Formula  Symmetry  Functional  Result
ordered Hf0.5Zr0.5OS  R3m  r2SCAN+rVV10  conventional cell volume (hexagonal axes, 18 atoms) 299.5 Å³
Al4 Co1 Ni1 Ru2  P4/mmm  OFR2  conventional cell volume (8 atoms) 99.11 Å³
FeB-type titanium monosilicide  Pnma  PET-OMat-S (machine-learned potential)  conventional cell volume (Z = 4) 119.6 Å³
Mo1 N3 Rb3  C2/m  DFT-r2SCAN  conventional cell volume 628.3 Å³; number of formula units Z 4; volume per atom 22.44 Å³
Pt2 S1 Se5 Ti1  P3m1  rev-vdW-DF2  conventional cell volume 188.2 Å³; number of atoms in the cell 9
Al2 Co1  I4/mmm  HISS  conventional cell volume 73.26 Å³; number of formula units Z 2
N3 Ta2 W1  P-62m  DFT-PBEsol  conventional cell volume (6 atoms) 66.35 Å³; volume per atom 11.06 Å³
CaLa2Te3  P-3m1  vdW-DF-C09  conventional cell volume (Z = 1) 193.9 Å³
Na2 S2 Sr1  I4/mmm  DFT-PBEsol  conventional cell volume (Z = 2) 224.8 Å³
Ca1 Ge2 La1  Amm2  DFT-r2SCAN  conventional cell volume (8 atoms) 206.6 Å³
Cs2 Pd9 Pt4 Rh2 Te30  Cm  r2SCAN+rVV10  conventional cell volume (94 atoms) 2495 Å³
La3Ni4Ga2  C2/m  DFT-r2SCAN  conventional cell volume (18 atoms) 351.9 Å³
Ge1 K1 Sb1  P3m1  SCAN  conventional cell volume 94.61 Å³; number of formula units Z 1
Mg2Zn3SeS4  I-4m2  r2SCAN+rVV10  conventional cell volume (20 atoms) 423.4 Å³
ordered Ba0.5Sr0.5TiO3  Fm-3m  SevenNet-l3i5+D3(BJ) (machine-learned potential)  conventional cell volume (40 atoms) 498.4 Å³
Cd2 O1 Se1  I-42d  HSEsol  conventional cell volume (16 atoms) 337.0 Å³